First-principles data

| Formula | Symmetry | System | Method | Result |
|---|---|---|---|---|
| NaScIn2F6 | R3m | - | r2SCAN meta-GGA | computed least direct gap 3.53 eV |
| CdCuAg4 | C2/m | - | HSE06 hybrid DFT | elastic Debye temperature 201.1 K |
| InGaF6 | R-3 | at 300 K | r2SCAN meta-GGA | frequency below which heat is carried in 100 nm grains (50%) 65 cm-1; frequency below which heat is carried in 100 nm grains (90%) 228 cm-1 |
| SrGaO(BO₃) | Pbam | - | HSE06 hybrid DFT | computed band gap 5.6 eV |